First-principles data

DFT-PBE gives orthorhombic TaSbO5 (space group No. 63) a unit cell volume of 394.9 Å³ and a number of formula units Z of 4.
r2SCAN+SOC gives orthorhombic intermetallic YScIr (space group No. 62) a unit cell volume of 262.6 Å³ and a number of formula units Z of 4.
DFT-PBEsol predicts that monoclinic intermetallic HfRh (space group No. 11) has a unit cell volume of 68.84 Å³ and a number of formula units Z of 2.
DFT-PBE predicts that trigonal ordered In0.5Ga0.5As (space group No. 156) has a unit cell volume (8 atoms) of 213.8 Å³.
DFT-HSE06 gives trigonal Cd2Zn4Se3Te3 (space group No. 156) a unit cell volume of 335.3 Å³ and a number of formula units Z of 1.
r2SCAN+rVV10 predicts that monoclinic PbP2N4 (space group No. 8) has a unit cell volume of 179.6 Å³, a number of atoms in the cell of 14 and a volume per atom of 12.83 Å³.
r2SCAN+rVV10 gives monoclinic HfSn2S6 (hafnium tin sulfide) (space group No. 12) a unit cell volume of 413.1 Å³ and a number of formula units Z of 2.
DFT (LDA) gives hexagonal HCdOBr (space group No. 186) a unit cell volume of 123.4 Å³ and a number of formula units Z of 2.
DFT (LDA) predicts that tetragonal Bi2AsSeCl (space group No. 119) has a unit cell volume (Z = 2) of 265.9 Å³.
DFT-r2SCAN predicts that tetragonal CsMgSb (cesium magnesium antimonide) (space group No. 129) has a unit cell volume (Z = 2) of 220.4 Å³ and a volume per atom of 36.74 Å³.
DFT-r2SCAN predicts that rhombohedral intermetallic Mg5Al9 (space group No. 166) has a unit cell volume (hexagonal axes) of 799.3 Å³ and a number of atoms in the cell of 42.
MACE-MPA-0 (machine-learned potential) predicts that cubic Sn2PbZrO6 (tin lead zirconium oxide) (space group No. 225) has a unit cell volume of 599.9 Å³, a number of formula units Z of 4 and a volume per atom of 15.00 Å³.